{"formula": "Al3Ag", "sg": "Pm-3m, #221", "xc": "WC", "unit cell volume [Å³]": 66.42, "number of formula units Z": 1}
{"formula": "La6Pt2AsSe3", "sg": "C2/m", "xc": "r²SCAN+rVV10", "unit cell volume [Å³]": 682.8, "number of atoms in the cell": 24}
{"formula": "Al6Pt4RhIr", "sg": "I4/mmm, #139", "xc": "rev-vdW-DF2", "unit cell volume [Å³]": 344.7, "number of atoms in the cell": 24}
{"formula": "NiRu2Y3", "sg": "P4/mmm, #123", "xc": "PET-OMat-S (machine-learned potential)", "cell volume V [Å³]": 117.5, "number of atoms in the cell": 6}